Computed values

With PET-OMAD-S+D3(BJ) (machine-learned potential), we obtain for Sr4SO3 [Pm-3m] a unit-cell volume (Z = 1) of 153.0 Å³ and a volume per atom of 19.13 Å³. With PET-OMat-S (machine-learned potential), we obtain for Pt2LaZn [P4/mmm] a unit-cell volume (4 atoms) of 78.22 Å³.